{"formula": "Co-Rh-Al compound CoRhAl", "sg": "F4̄3m", "xc": "PBEsol+DMFT", "linear specific heat coefficient γ [mJ/(mol K²)]": 70.95}